Computed values

At the r2SCAN+rVV10 level, 1T-HfS2 [P-3m1, trigonal] shows a mass density at 300 K of 5.93 g/cc, a static bulk modulus of 29 GPa, a volumetric elastic modulus at 0 K of 28 GPa, a volumetric elastic modulus at 300 K of 26 GPa, a constant-pressure heat capacity at 300 K of 68.1 J/(mol K) and a mass-specific heat capacity at 300 K of 0.281 J/(g K). Measurements on it find a density of 6.03 g/cm³ (hexagonal, theoretical density) and a bulk modulus of 31.9 GPa.